First-principles data

Compound; Symmetry; Case; Theory; Average electron effective mass [mₑ]
orthorhombic ordered In0.5Ga0.5P0.5As0.5; Pmm2, orthorhombic; (001) biaxial strain, ε = -1.6%; PBEsol; 0.03
AgGa4Te7; Pmn21; -; r2SCAN+rVV10; 0.68
orthorhombic Sr2UO4; Pbam, orthorhombic; -; r2SCAN+U; 0.78
YCuZnAs2; P3m1; -; r2SCAN; 0.41